DFT results

Within r2SCAN, tetragonal Cs4CrSe4 (I-42m, #121) is found to have a cell volume of 738.5 Å³, a number of atoms in the cell of 18 and a volume per atom of 41.03 Å³.
Within r²SCAN+rVV10, ZnSb2Te4 (R-3m) is found to have a cell volume V (hexagonal axes) of 630.2 Å³ and a number of formula units Z of 3.
Within PBEsol, Sr2Cu2CdO2Se2 (I4/mmm) is found to have a volume of the conventional unit cell (Z = 2) of 320.0 Å³.
Within r²SCAN+rVV10, tetragonal LaCoBN (P4/nmm, #129) is found to have a cell volume of 101.2 Å³ and a number of atoms in the cell of 8.